Within r2SCAN, Ni2La3Si4 (space group C2/m) is found to have a unit-cell volume of 378.7 Å³ and a number of atoms in the cell of 18.
Mo2VNb5 (space group C2) was studied in SOGGA, where its unit-cell volume (16 atoms) equals 260.2 Å³.
Cu5Ca6PS7 (space group P63/mmc) was studied in r2SCAN, where its unit-cell volume equals 735.7 Å³ and its number of formula units Z equals 2.
Pu3Pa2CeN6 (space group C2/m) was studied in r2SCAN, where its unit-cell volume equals 372.5 Å³ and its number of atoms in the cell equals 24.
TlSe-type TlS was studied in r²SCAN+rVV10, where its unit-cell volume equals 412.8 Å³ and its number of atoms in the cell equals 16.
GaAl5NP2As3 (space group Cm) was studied in PET-MAD-S 1.6 (machine-learned potential), where its unit-cell volume (24 atoms) equals 475.5 Å³ and its volume per atom equals 19.81 Å³.
Within PBE, B2 IrLu is found to have a unit-cell volume (Z = 1) of 37.92 Å³ and a volume per atom of 18.96 Å³.
Within r2SCAN, CdBa2S3 (space group Pnma) is found to have a unit-cell volume of 682.1 Å³, a number of atoms in the cell of 24 and a volume per atom of 28.42 Å³.